Task: estimate the r²SCAN result for hexagonal YZr5 (P-62m, #189).
Answer: DOS(EF) 0.69 per eV per atom

Task: estimate the r²SCAN result for monoclinic Pb2HfReO6(11-1) surface (C2/m, #12) (remark: perhaps lowered by a distortion).
Answer: surface energy per unit area 0.97 J/m2

Task: estimate the r²SCAN result for trigonal EuSnTeO6 (P312, #149).
Answer: phonon free energy at 50 K 63 meV/atom, phonon free energy at 100 K 61 meV/atom, phonon free energy at 200 K 50 meV/atom, phonon free energy at 298 K 32 meV/atom, phonon free energy at 600 K -60 meV/atom and phonon free energy at 1000 K -237 meV/atom

Q: What does HSE give for triclinic HgGe2Si2O7 (P-1, #2) (remark: without LO-TO splitting)?
A: The highest phonon wavenumber at q = 0 (without LO–TO splitting) is 1166 cm-1.

Q: What does HSE06 with independent particles give for monoclinic KScGe2O6 (C2/c, #15) (wavelength: 589)?
A: The absorption coefficient α at λ = 589 nm from the HSE06 band structure is 0 per μm, the electronic dielectric constant ε∞ (HSE06, IPA) is 2.99 and the HSE06 Abbe number is 50.6.

Task: estimate the GGA-PBEsol result for TiNi2Si (Fm-3m).
Answer: softest optical mode frequency at q = 0 (negative if unstable) 109.7 cm-1

Q: What does r²SCAN with HSE06 band edges give for a substitutional Sb impurity at the Te site (Sb_Te) in monoclinic Na4MgTeO6 (C2, #5) (remark: further charges may be stable)?
A: The (-/0) CTL above the VBM is 2.01 eV and the (-/0) CTL below the CBM is 2.60 eV.

Q: What does r²SCAN give for monoclinic SrAl2GeO6 (C2/c, #15) (600 K)?
A: The a-axis phonon thermal conductivity κph is 1.6 W m⁻¹ K⁻¹, the b-axis lattice thermal conductivity is 1.4 W m⁻¹ K⁻¹ and the κL along c is 2.3 W m⁻¹ K⁻¹.

Q: What does revTPSS give for ScHfSb (P4/nmm)?
A: The E_f is -0.75 eV per atom.

Q: What does r²SCAN give for monoclinic Mg3Ag4Ga2 (C2/m, #12)?
A: The reflectance dip wavelength is 650 nm and the reflectance at the dip is 66 %.

Task: estimate the r²SCAN result for monoclinic Li2TbSbSe4 (P2/m, #10).
Answer: electron effective mass along b 0.20 m₀, me* along c 0.39 m₀ and effective mass of electrons normal to the (100) plane 1.1 m₀

Task: estimate the r²SCAN result for BeGaAlTe4 (I-4) (+1.6% biaxial strain in the (001) plane).
Answer: total energy per atom referenced to zero strain 2.945 meV/atom and average of the two in-plane principal stresses (tension taken as positive) 0.984 GPa

Q: What does r²SCAN+rVV10 give for orthorhombic (NH4)2S2O5 (Pnma, #62)?
A: The a-axis hole mass mh,a is 7.7 m₀, the hole effective mass along [001] is 8.4 m₀ and the hole effective mass along the b axis is 41 m₀.

Task: estimate the r²SCAN result for BaBiOsO6 (P312).
Answer: Os magnetic moment 0.53 μB

Task: estimate the r²SCAN result for tetragonal ordered Rb0.5K0.5InPb (P4mm, #99).
Answer: average volume per atom 36.4 Å³/atom

Task: estimate the r²SCAN+rVV10, against HSE06's band edges result for a substitutional Pd impurity at the Ag site (Pd_Ag) in monoclinic Ag2HgGeTe3S (Cm, #8).
Answer: depth of the defect's deepest level from the nearer band edge 0.20 eV, acceptor energy level EA measured from the top of the valence band 0.55 eV, classical capture barrier 0.39 eV and acceptor-related photoluminescence band maximum ħω_max 0.43 eV